r2SCAN+rVV10 predicts that ZnGa₂O₄(100)/Pd(100) (remark: an idealized interface; this method failed its lab check) has a clamped-ion inverse interface capacitance of -2.0 m²/F and a ΔEOT (frozen ions) of -0.7 Å.
r2SCAN+rVV10 gives LaYO₃(100)/WN(101̄0) (remark: an idealized interface; this method failed its lab check) a clamped-ion inverse interface capacitance of 1.5 m²/F and a ΔEOT (frozen ions) of 0.5 Å.